| Formula | Space group | Functional | RI at 589 nm (polarization ⊥ c) | Refractive index along the c axis at 589 nm |
|---|---|---|---|---|
| Tl2InBr3 | R-3c | r²SCAN+rVV10 shifted to the HSE06 gap | 2.42 | 2.62 |